Simulation summary

When MnGe$_{3}$O$_{7}$ (space group R$\bar{3}$, rhombohedral) is calculated with r2SCAN+U+rVV10, the magnetic moment is 0.00 μB/formula unit. When AuIn2 (space group Fm-3m) is calculated with r2SCAN, the magnetic moment is 0.00 μB/formula unit. When CuAlSn2 (space group C2) is calculated with r2SCAN, the magnetic moment is 0.00 μB/formula unit. We ran r2SCAN on Y$_{3}$MnCo$_{8}$ (space group R3m, rhombohedral) and found that its magnetic moment is 14.33 μB/formula unit. When ZnGa$_{2}$SnO$_{6}$ (space group R3, rhombohedral) is calculated with r2SCAN, the magnetic moment is 0.00 μB/formula unit. When MgPt2Co (space group C2/m) is calculated with PBEsol (remark: another spin order may be lower), the magnetic moment is 2.10 μB/formula unit. We ran r2SCAN on Mn$_{2}$Zn (space group I4/mmm, tetragonal) and found that its magnetic moment is 0.00 μB/formula unit. We ran r2SCAN on Pd$_{2}$Bi$_{3}$ (space group P6$_{3}$/mmc, hexagonal) and found that its magnetic moment is 0.00 μB/formula unit. When TiCoAl (space group P$\bar{6}$2m, hexagonal) is calculated with rMS-RPBEl, the magnetic moment is 0.10 μB/formula unit. When ZrNH (space group Cmce, orthorhombic) is calculated with r2SCAN, the magnetic moment is 0.00 μB/formula unit. When CsPbPuCl6 (space group C2) is calculated with r2SCAN+U, the magnetic moment is 5.00 μB/formula unit. When MgSbF$_{5}$ (space group Cmcm, orthorhombic) is calculated with r2SCAN+rVV10, the magnetic moment is 0.00 μB/formula unit. When Ca2Ru5B4 (space group Fmmm) is calculated with r2SCAN, the magnetic moment is 0.00 μB/formula unit. When Y$_{5}$Ir$_{2}$Te$_{2}$ (space group Cmce, orthorhombic) is calculated with r2SCAN+rVV10 (remark: the magnetic order is undecided), the magnetic moment is 1.0 μB/formula unit. We ran LDA on Li$_{4}$VO$_{4}$ (space group I$\bar{4}$, tetragonal) (remark: another spin order may be lower) and found that its magnetic moment is 0.97 μB/formula unit. When nickel orthotellurate (space group R3, rhombohedral) is calculated with SCAN (remark: other calculations of this phase find no net moment), the magnetic moment is 2.03 μB/formula unit. When Cu5Pt4O9 (space group I-42m) is calculated with r2SCAN+U, the magnetic moment is 0.00 μB/formula unit. We ran r2SCAN on Ta$_{5}$W$_{4}$B$_{2}$ (space group Pmmn, orthorhombic) and found that its magnetic moment is 0.00 μB/formula unit. We ran LDA on FeCoNi$_{2}$ (space group Cm, monoclinic) (remark: another spin order may be lower) and found that its magnetic moment is 5.18 μB/formula unit. We ran r2SCAN+rVV10 on HfGeTe4 (space group C2/m) and found that its magnetic moment is 0.00 μB/formula unit. We ran r2SCAN+rVV10 on Heusler ZrCo$_{2}$Sn (space group Fm$\bar{3}$m, cubic) and found that its magnetic moment is 2.00 μB/formula unit. We ran r2SCAN+D4 on ArTiH$_{2}$Se$_{4}$ (space group Pmn2$_{1}$, orthorhombic) and found that its magnetic moment is 0.00 μB/formula unit. We ran r2SCAN on Sc2AsSe (space group R-3m) and found that its magnetic moment is 0.00 μB/formula unit. We ran PBE on ScCo$_{2}$Ge$_{2}$ (space group Pbcm, orthorhombic) and found that its magnetic moment is 0.00 μB/formula unit.